Computed values

When Pt3RhMg4 [P4/mmm, #123] is calculated with DFT (r2SCAN), the width of hyperbolic range is 0.00 eV and the mean interband ε2 from 800 to 2500 nm is 49.